When monoclinic CaLaMgSbO₆ (#4) is calculated with r²SCAN, the unit cell volume is 246.4 Å³, the number of formula units Z is 2 and the volume per atom is 12.32 Å³.
When BaTa4O11 (P6322) is calculated with r²SCAN, the conventional cell volume (Z = 2) is 430.7 Å³.
We ran r2SCANh on triclinic GdAg₂₄AlRh₆F₄₈ (#2) and found that its cell volume V (Z = 1) is 1115 Å³.
When rhombohedral Co₄Ga₃Ge (#166) is calculated with r²SCAN, the volume of the conventional unit cell (hexagonal axes, Z = 3) is 281.3 Å³ and the volume per atom is 11.72 Å³.